formula	space group	functional	remark	magnetic moment [μB per formula unit]
Hf₃ZrO	Cm	r2SCAN	-	0.00
ScCo₂Hf	Fm3̄m	HSE03	-	1.16
MgCrP₂O₇	C2	r2SCAN+U	the magnetic order is undecided	0.00
ScRhH₃	Cmcm	r2SCAN	-	0.00
MgScNb₂N₅	P2/m	r2SCAN	-	0.00
CdI2-type VTe₂	-	LDA	other calculations of this phase find no net moment	0.64
Sc2Fe2Al	Immm	PBEsol	other calculations of this phase find no net moment	0.99
Cr2TiZr2N5	R3m	SCAN+rVV10	another spin order may be lower	4.54
Gd₂YMn₄Sn₄	Immm	HSE06	not the ground state	30.62
CrFeBP	Pmn2₁	r2SCAN	another spin order may be lower	2.64
Ni₂In₃SnO₈	C2/m	r2SCAN	-	3.6
A15 Nb₃Pb	-	rev-vdW-DF2	-	0.00
Li₆Mn₂O₇	C2/m	r2SCAN	-	0.00
Mn2Fe3Ga3	Pmmm	rMS-RPBEl	-	12.17
Mn₂AlAs	P2₁	PBEsol	another spin order may be lower	3.90
VZr₂NbO₈	Cmm2	SCAN	another spin order may be lower	2.00
Heusler VMn₂Al	Fm3̄m	PBEsol	doubtful	1.98
Mn2IrIn	F-43m	mBEEF	not the ground state	8.17
Cs2PbClF3	I4mm	r2SCAN+rVV10	-	0.00
Mo2MnFe	P4/mmm	LDA	another spin order may be lower	1.92
K₂O	R3̄m	rev-vdW-DF2	-	0.00
Ti2SnO6	Imma	r2SCAN+U	-	0.00
CuGaCr₄S₈	F4̄3m	HSE06	other calculations of this phase find no net moment	12.00
Fe₃Al₂Si₄	Cmcm	optB88-vdW	-	0.00